Computed values

At the r²SCAN level, Ba₂RhAg in Amm2, No. 38 shows a barium 5d density of states at the Fermi energy per eV per barium atom of 0.14, a rhodium 4d density of states at the Fermi energy per eV per rhodium atom of 0.20 and a silver 4d density of states at the Fermi energy per eV per silver atom of 0.018.
According to r²SCAN, Eu2CdZn in P4/mmm has a europium 5d density of states at the Fermi energy per eV per europium atom of 0.59, a europium 4f density of states at the Fermi energy per eV per europium atom of 0.47, a cadmium 4d density of states at the Fermi energy per eV per cadmium atom of 0.007 and a zinc 3d density of states at the Fermi energy per eV per zinc atom of 0.006.
According to r²SCAN, Hf₂BBi in P6₃/mmc, No. 194 has a hafnium 5d density of states at the Fermi energy per eV per hafnium atom of 0.63, a boron 2p density of states at the Fermi energy per eV per boron atom of 0.11, a bismuth 6s density of states at the Fermi energy per eV per bismuth atom of 0.016 and a bismuth 6p density of states at the Fermi energy per eV per bismuth atom of 0.43.
At the r²SCAN level, CaSc₂ in P4/nmm, No. 129 shows a calcium 3d density of states at the Fermi energy per eV per calcium atom of 0.46 and a scandium 3d density of states at the Fermi energy per eV per scandium atom of 0.97.
According to r²SCAN, Sr3Sc2In9 in Immm has a strontium 4d density of states at the Fermi energy per eV per strontium atom of 0.36, a scandium 3d density of states at the Fermi energy per eV per scandium atom of 1.01, an indium 5s density of states at the Fermi energy per eV per indium atom of 0.043 and an indium 5p density of states at the Fermi energy per eV per indium atom of 0.29.
At the r²SCAN level, TiZn₅ in Immm, No. 71 shows a titanium 3d density of states at the Fermi energy per eV per titanium atom of 1.79 and a zinc 3d density of states at the Fermi energy per eV per zinc atom of 0.012.
According to r²SCAN, NiTeSe in Pmn21 has a nickel 3d density of states at the Fermi energy per eV per nickel atom of 0.12, a tellurium 5s density of states at the Fermi energy per eV per tellurium atom of 0.004, a tellurium 5p density of states at the Fermi energy per eV per tellurium atom of 0.046 and a selenium 4p density of states at the Fermi energy per eV per selenium atom of 0.038.
At the r²SCAN level, Pt₅AlSb in P4/mmm, No. 123 shows a platinum 5d density of states at the Fermi energy per eV per platinum atom of 0.17, an aluminum 3p density of states at the Fermi energy per eV per aluminum atom of 0.11, an antimony 5s density of states at the Fermi energy per eV per antimony atom of 0.006 and an antimony 5p density of states at the Fermi energy per eV per antimony atom of 0.059.
According to r²SCAN, YAg₂Zn₂ in I4/mmm, No. 139 has an yttrium 4d density of states at the Fermi energy per eV per yttrium atom of 1.20, a silver 4d density of states at the Fermi energy per eV per silver atom of 0.050 and a zinc 3d density of states at the Fermi energy per eV per zinc atom of 0.011.
According to r²SCAN, CaLa₂Pd₄Al₃ in P4̄m2, No. 115 has a calcium 3d density of states at the Fermi energy per eV per calcium atom of 0.54, a lanthanum 5d density of states at the Fermi energy per eV per lanthanum atom of 1.12, a lanthanum 4f density of states at the Fermi energy per eV per lanthanum atom of 0.098, a palladium 4d density of states at the Fermi energy per eV per palladium atom of 0.22 and an aluminum 3p density of states at the Fermi energy per eV per aluminum atom of 0.86.
According to r²SCAN, Sc₂CuZn in P4/mmm, No. 123 has a scandium 3d density of states at the Fermi energy per eV per scandium atom of 0.86, a copper 3d density of states at the Fermi energy per eV per copper atom of 0.13 and a zinc 3d density of states at the Fermi energy per eV per zinc atom of 0.012.
According to r²SCAN, Sc₆PtAs₂S₃ in C2/m, No. 12 has a scandium 3d density of states at the Fermi energy per eV per scandium atom of 0.83, a platinum 5d density of states at the Fermi energy per eV per platinum atom of 0.13, an arsenic 4s density of states at the Fermi energy per eV per arsenic atom of 0.003, an arsenic 4p density of states at the Fermi energy per eV per arsenic atom of 0.075 and a sulfur 3p density of states at the Fermi energy per eV per sulfur atom of 0.061.
At the r²SCAN level, Ca₂Cu₃Ga₆ in P6̄2m, No. 189 shows a calcium 3d density of states at the Fermi energy per eV per calcium atom of 0.28, a copper 3d density of states at the Fermi energy per eV per copper atom of 0.077, a gallium 4s density of states at the Fermi energy per eV per gallium atom of 0.047 and a gallium 4p density of states at the Fermi energy per eV per gallium atom of 0.34.
At the r²SCAN level, Mg₂Pd₆BP in P1̄, No. 2 shows a palladium 4d density of states at the Fermi energy per eV per palladium atom of 0.23, a boron 2p density of states at the Fermi energy per eV per boron atom of 0.36 and a phosphorus 3p density of states at the Fermi energy per eV per phosphorus atom of 0.62.
According to r²SCAN, Ru₂GaSn in Fm3̄m, No. 225 has a ruthenium 4d density of states at the Fermi energy per eV per ruthenium atom of 0.45, a gallium 4s density of states at the Fermi energy per eV per gallium atom of 0.026, a gallium 4p density of states at the Fermi energy per eV per gallium atom of 0.099, a tin 5s density of states at the Fermi energy per eV per tin atom of 0.022 and a tin 5p density of states at the Fermi energy per eV per tin atom of 0.098.
At the r²SCAN level, Ca5Au6In in Immm shows a calcium 3d density of states at the Fermi energy per eV per calcium atom of 0.54, a gold 5d density of states at the Fermi energy per eV per gold atom of 0.041, an indium 5s density of states at the Fermi energy per eV per indium atom of 0.075 and an indium 5p density of states at the Fermi energy per eV per indium atom of 0.71.
At the r²SCAN level, PtB in R-3m shows a platinum 5d density of states at the Fermi energy per eV per platinum atom of 0.18 and a boron 2p density of states at the Fermi energy per eV per boron atom of 0.12.
According to r²SCAN, AgAu₂Al₂ in P4/mbm, No. 127 has a silver 4d density of states at the Fermi energy per eV per silver atom of 0.049, a gold 5d density of states at the Fermi energy per eV per gold atom of 0.070 and an aluminum 3p density of states at the Fermi energy per eV per aluminum atom of 0.20.
At the r²SCAN level, Zr₂Rh₃Cd in P3̄m1, No. 164 shows a zirconium 4d density of states at the Fermi energy per eV per zirconium atom of 0.68, a rhodium 4d density of states at the Fermi energy per eV per rhodium atom of 0.68 and a cadmium 4d density of states at the Fermi energy per eV per cadmium atom of 0.017.
According to r²SCAN, BaAgGa₁₁ in C2/m, No. 12 has a barium 5d density of states at the Fermi energy per eV per barium atom of 0.30, a silver 4d density of states at the Fermi energy per eV per silver atom of 0.066, a gallium 4s density of states at the Fermi energy per eV per gallium atom of 0.099 and a gallium 4p density of states at the Fermi energy per eV per gallium atom of 0.25.
According to r²SCAN, MoSb₂S in C2/m, No. 12 has a molybdenum 4d density of states at the Fermi energy per eV per molybdenum atom of 0.30, an antimony 5s density of states at the Fermi energy per eV per antimony atom of 0.012, an antimony 5p density of states at the Fermi energy per eV per antimony atom of 0.11 and a sulfur 3p density of states at the Fermi energy per eV per sulfur atom of 0.045.
At the r²SCAN level, Rh3Ir2Zn in P4/mmm shows a rhodium 4d density of states at the Fermi energy per eV per rhodium atom of 1.13, an iridium 5d density of states at the Fermi energy per eV per iridium atom of 1.30 and a zinc 3d density of states at the Fermi energy per eV per zinc atom of 0.027.
According to r²SCAN, YSc₂B₆ in P6/mmm, No. 191 has an yttrium 4d density of states at the Fermi energy per eV per yttrium atom of 0.55, a scandium 3d density of states at the Fermi energy per eV per scandium atom of 0.61 and a boron 2p density of states at the Fermi energy per eV per boron atom of 0.13.
At the r²SCAN level, Zr₁₀VBi₅ in I422, No. 97 shows a zirconium 4d density of states at the Fermi energy per eV per zirconium atom of 0.78, a vanadium 3d density of states at the Fermi energy per eV per vanadium atom of 0.57, a bismuth 6s density of states at the Fermi energy per eV per bismuth atom of 0.008 and a bismuth 6p density of states at the Fermi energy per eV per bismuth atom of 0.083.
At the r²SCAN level, Y₆SbO₁₂ in R3̄, No. 148 shows an yttrium 4d density of states at the Fermi energy per eV per yttrium atom of 0.042, an antimony 5s density of states at the Fermi energy per eV per antimony atom of 0.001, an antimony 5p density of states at the Fermi energy per eV per antimony atom of 0.004 and an oxygen 2p density of states at the Fermi energy per eV per oxygen atom of 0.65.
At the r²SCAN level, YCo₂Zn₁₀ in Fmmm, No. 69 shows an yttrium 4d density of states at the Fermi energy per eV per yttrium atom of 0.96, a cobalt 3d density of states at the Fermi energy per eV per cobalt atom of 0.48 and a zinc 3d density of states at the Fermi energy per eV per zinc atom of 0.008.
According to r²SCAN, SrAuGe3 in I4mm has a strontium 4d density of states at the Fermi energy per eV per strontium atom of 0.13, a gold 5d density of states at the Fermi energy per eV per gold atom of 0.068, a germanium 4s density of states at the Fermi energy per eV per germanium atom of 0.040 and a germanium 4p density of states at the Fermi energy per eV per germanium atom of 0.27.
According to r²SCAN, LaBe₃As₃ in Pnma, No. 62 has a lanthanum 5d density of states at the Fermi energy per eV per lanthanum atom of 0.046, a lanthanum 4f density of states at the Fermi energy per eV per lanthanum atom of 0.006, an arsenic 4s density of states at the Fermi energy per eV per arsenic atom of 0.001 and an arsenic 4p density of states at the Fermi energy per eV per arsenic atom of 0.017.
At the r²SCAN level, CaLa₄Mg₅ in P4/mmm, No. 123 shows a calcium 3d density of states at the Fermi energy per eV per calcium atom of 0.62, a lanthanum 5d density of states at the Fermi energy per eV per lanthanum atom of 1.25 and a lanthanum 4f density of states at the Fermi energy per eV per lanthanum atom of 0.11.
At the r2SCAN+rVV10 level, K₂Pa₂USe₆ in C2/m, No. 12 shows a protactinium 6d density of states at the Fermi energy per eV per protactinium atom of 0.28, a protactinium 5f density of states at the Fermi energy per eV per protactinium atom of 0.74, a uranium 6d density of states at the Fermi energy per eV per uranium atom of 0.14, a uranium 5f density of states at the Fermi energy per eV per uranium atom of 0.10 and a selenium 4p density of states at the Fermi energy per eV per selenium atom of 0.021.
At the r²SCAN level, Hf₄NiAs in I422, No. 97 shows a hafnium 5d density of states at the Fermi energy per eV per hafnium atom of 1.21, a nickel 3d density of states at the Fermi energy per eV per nickel atom of 0.56, an arsenic 4s density of states at the Fermi energy per eV per arsenic atom of 0.006 and an arsenic 4p density of states at the Fermi energy per eV per arsenic atom of 0.14.
According to r²SCAN, BiSc4TeSe2 in P2/m has a bismuth 6s density of states at the Fermi energy per eV per bismuth atom of 0.005, a bismuth 6p density of states at the Fermi energy per eV per bismuth atom of 0.11, a scandium 3d density of states at the Fermi energy per eV per scandium atom of 0.90, a tellurium 5s density of states at the Fermi energy per eV per tellurium atom of 0.005, a tellurium 5p density of states at the Fermi energy per eV per tellurium atom of 0.063 and a selenium 4p density of states at the Fermi energy per eV per selenium atom of 0.037.